DFT results

According to DFT (r2SCAN), Ca2MgPt3Al4 (space group P-4m2) has a n(Pt 5d) per atom summed over filled states of 9.2, an E_F-referenced center of mass of the occupied Pt 5d partial DOS of -3.82 eV, a n(Al 3p) per atom summed over filled states of 2.5 and an E_F-referenced center of mass of the occupied Al 3p partial DOS of -3.08 eV.
According to r2SCAN+rVV10, TlLaMgTe3 (space group Cmcm) has a n(Te 5s) per atom summed over filled states of 1.8, a mean energy of the filled tellurium 5s states measured from the valence band edge of -10.10 eV, a n(Te 5p) per atom summed over filled states of 4.7 and a mean energy of the filled tellurium 5p states measured from the valence band edge of -1.60 eV.